According to HSE06, tetragonal sodium lutetium oxide (NaLuO₂) [No. 141] has a calculated least direct gap of 5.83 eV.